{"formula": "Rb2HgNp3S8", "sg": "R3m", "xc": "r2SCAN+rVV10", "E_hull [meV per atom]": 78, "E_coh [eV atom⁻¹]": 4.49, "ρ [g cm⁻³]": 4.91, "formation energy E_f calculated with spin–orbit coupling (SOC) [eV atom⁻¹]": -1.507}
{"formula": "La6Co2Rh", "sg": "P-31m, No. 162", "xc": "r2SCAN+rVV10", "shear modulus μ [GPa]": 6.4, "modulus of elasticity [GPa]": 17.4, "Poisson's ratio σ": 0.36, "ρ [g cm⁻³]": 6.22, "bulk modulus of elasticity [GPa]": 19.2, "universal anisotropic index": 5.0}